DFT results

When TiRh₇ [Fm3̄m, #225] (under biaxial strain of +2% in the (001) plane) is calculated with DFT (PBEsol), the density of states within about 0.2 eV of the Fermi level is 0.905 states/eV per atom, the energy relative to the unstrained cell is 14.34 meV/atom and the mean in-plane stress, positive in tension is 8.129 GPa.
When WMo₂ [Fd3̄m, #227] (in the unit cell of WCr₂) is calculated with DFT (PBEsol), the density of states within about 0.2 eV of the Fermi level is 0.938 states/eV per atom.
When PtNiSe4 [C2/m] (on the lattice of PtNiS4) is calculated with r²SCAN+D3(BJ), the density of states within about 0.2 eV of the Fermi level is 0.404 states/eV per atom.
We ran r²SCAN+rVV10 on Cu₃SbS₄ [P4̄3m, #215] (+2.4% [111] uniaxial strain) and found that its density of states within about 0.2 eV of the Fermi level is 0.243 states/eV per atom.